[vdW-DF2] NaBiRu2O6 (P4/mmm): unit cell volume = 131.1 Å³, number of formula units Z = 1
[r²SCAN] AgZnPO4 (I-4): unit cell volume = 198.5 Å³, number of formula units Z = 2
[r²SCAN] tetragonal AsNiOSi (P4/nmm, tetragonal): unit cell volume = 109.4 Å³, number of atoms in the cell = 8
[OFR2] rhombohedral Cd3Se4Zn (R3m, rhombohedral): cell volume (hexagonal axes) = 642.1 Å³, number of formula units Z = 3
[r²SCAN] trigonal Br6GeSbTl (P312, trigonal): conventional cell volume (9 atoms) = 327.3 Å³, volume per atom = 36.37 Å³
[PET-OMat-S (machine-learned potential)] cubic ErS (F-43m, cubic): cell volume = 222.6 Å³, number of formula units Z = 4
[r2SCAN+rVV10] rhombohedral AsLa8P3Se4 (R-3m, rhombohedral): conventional cell volume (hexagonal axes) = 1349 Å³, number of formula units Z = 3
[revPBE] MnP-type NiSi (Pnma): unit cell volume (Z = 4) = 99.28 Å³